Simulation summary

r2SCAN gives Mn4InGeC2 (P-6m2) a L* of 78, a colour parameter a* of 1, a yellowness (b*) of 3 and a C* value in CIELAB color space of 3.
r2SCAN gives Ta2MoIr intermetallic (P4/mmm) a L* of 84, a colour parameter a* of 0.00, a yellowness (b*) of 5 and a C* value in CIELAB color space of 5.
r2SCAN+rVV10 predicts that Cu3TiTe3Se (R3m) has a L* of 68, a colour parameter a* of -5, a yellowness (b*) of 7 and a C* value in CIELAB color space of 9.
r2SCAN+rVV10 gives MgPtSe2 (magnesium platinum selenide) (Immm) a L* of 68, a colour parameter a* of -5, a yellowness (b*) of -3 and a C* value in CIELAB color space of 6.
r2SCAN+rVV10 predicts that PtSbTe4 (P2/m) has a L* of 84, a colour parameter a* of -2, a yellowness (b*) of 3 and a C* value in CIELAB color space of 4.
r2SCAN gives MgPd14Sn (P4/mmm) a L* of 84, a colour parameter a* of 1, a yellowness (b*) of 4 and a C* value in CIELAB color space of 4.
r2SCAN gives W3CoB3 (tungsten cobalt boride) (Cmcm) a L* of 80, a colour parameter a* of -1, a yellowness (b*) of 4 and a C* value in CIELAB color space of 4.
r2SCAN+rVV10 gives La2YZrO (lanthanum yttrium zirconium oxide) (P4/mmm) a L* of 83, a colour parameter a* of 1, a yellowness (b*) of 3 and a C* value in CIELAB color space of 3.